| crystal | space group | theory | remark | net magnetic moment per f.u. [Bohr magnetons] |
|---|---|---|---|---|
| MnPtBr6 | R-3 | vdW-DF-cx | not the ground state | 5.00 |
| Mn3Ni | Pmm2 | DFT-r2SCAN | the magnetic order is undecided | 0.00 |
| rhombohedral K2Sn2O3 | R-3m | r²SCAN+rVV10 | - | 0.00 |
| OSc3Zr | P4/mmm | DFT-r2SCAN | - | 0.00 |
| CuLa2MnO5 | P-6m2 | r²SCAN+U | the magnetic order is undecided | 4.00 |
| B3Fe2W | Amm2 | DFT-r2SCAN | another spin order may be lower | 4.22 |
| AlCo5Cu | I4mm | DFT-PBEsol | another spin order may be lower | 6.55 |
| NaNi3Sr2 | P63/mmc | DFT-r2SCAN | - | 0.00 |
| LiAs4O6Cl | R-3m | r²SCAN+rVV10 | - | 0.00 |
| Nd3Os2P6Ru4 | I-4m2 | DFT-r2SCAN | 4f moments left out | 0.00 |
| ReSi12W5 | P2/m | DFT-r2SCAN | - | 0.00 |
| Mo3W3CoIr | R3 | DFT (LDA) | another spin order may be lower | 1.31 |
| MnB4 | Pnnm | HISS | other calculations of this phase find no net moment | 0.75 |
| Ni2PrSi2 | I4/mmm | DFT-r2SCAN | 4f moments left out | 0.00 |
| Ba3FeO8Ru | R3m | DFT (LDA) | another spin order may be lower | 4.63 |
| hexagonal MnNiSi | - | DFT-PBEsol | other calculations of this phase find no net moment | 2.33 |
| Sc6FeAg2 | Amm2 | DFT-r2SCAN | - | 1.4 |
| cubic spinel GeO4Zn2 | - | DFT-r2SCAN | - | 0.00 |
| CdF7FeLi2 | Ima2 | DFT-r2SCAN | - | 0.00 |
| Co4ScZn | F-43m | DFT-PBEsol | - | 4.35 |
| NPa2Te2 | P-3m1 | vdW-DF-cx | the magnetic order is undecided | 0.73 |
| Cd2EuSb2 | P-3m1 | DFT-r2SCAN | - | 6.98 |
| C3WZr2 | P63/mmc | DFT-r2SCAN | - | 0.00 |
| Mn3Pd6Zn | P-1 | DFT-r2SCAN | - | 0.00 |
| Bi5InZn2 | Cm | r²SCAN+rVV10 | - | 0.00 |
| Fe2Pt | P-3m1 | LDA (VWN) | another spin order may be lower | 5.68 |
| Co2InTi | Fm-3m | WC | other calculations of this phase find no net moment | 1.07 |
| TaV2Co3Sb3 | Imm2 | DFT-PBE | - | 3.00 |
| Sr2LaTa3O11 | Imm2 | DFT-r2SCAN | - | 0.00 |
| C4TaV3 | I4/mmm | DFT-r2SCAN | - | 0.00 |
| Cs2LiPtCl6 | P4/mmm | r²SCAN+rVV10 | - | 0.00 |
| Br6CdCs2Hg | Fm-3m | DFT-r2SCAN | - | 0.00 |